Bi-alloyed AuSn (Bi site fraction 1/10 on the Sn sublattice) was studied in DFT-r2SCAN, where its relative formation volume equals 1.28 %, its enthalpy of formation from the elements equals -0.173 eV/atom and its energy above the convex hull of competing phases equals -0.000062 eV/atom.
Sb-alloyed AgZn (Sb site fraction 2/10 on the Zn sublattice) was studied in DFT-r2SCAN (remark: it fails the test of stability), where its relative formation volume equals -1.13 %, its enthalpy of formation from the elements equals 0.0370 eV/atom and its energy above the convex hull of competing phases equals 0.070 eV/atom.
Within DFT-r2SCAN, Au4Al with Zn on 3 of 16 Au sites is found to have a relative formation volume of -1.37 %, an enthalpy of formation from the elements of -0.253 eV/atom and an energy above the convex hull of competing phases of 0.012 eV/atom.
CuAl co-doped with Pt (5 of 10 Cu sites) and Sb (2 of 10 Al sites) was studied in DFT-r2SCAN (remark: it fails the test of stability), where its relative formation volume equals -2.94 %, its enthalpy of formation from the elements equals -0.5569 eV/atom and its energy above the convex hull of competing phases equals 0.1439 eV/atom.
Within DFT-r2SCAN, Ag3In with Cu on 2 of 15 Ag sites and Al on 2 of 5 In sites is found to have a relative formation volume of -4.61 %, an enthalpy of formation from the elements of -0.0282 eV/atom and an energy above the convex hull of competing phases of 0.047 eV/atom.
the AuGa₂ crystal was studied in DFT-r2SCAN, where its relative formation volume equals 1.47 %, its enthalpy of formation from the elements equals -65.1 kJ/mol and its energy above the convex hull of competing phases equals -23.1 kJ/mol.
Ag₂Ga co-doped with Zn (9 of 18 Ag sites) and Bi (3 of 9 Ga sites) was studied in DFT-r2SCAN (remark: it fails the test of stability), where its relative formation volume equals -0.152 %, its enthalpy of formation from the elements equals 0.0912 eV/atom and its energy above the convex hull of competing phases equals 0.11 eV/atom.
Au₃Zn co-doped with Fe (7 of 24 Au sites) and Ga (2 of 8 Zn sites) was studied in DFT-r2SCAN (remark: it fails the test of stability), where its relative formation volume equals -1.95 %, its enthalpy of formation from the elements equals -0.0749 eV/atom and its energy above the convex hull of competing phases equals 0.067 eV/atom.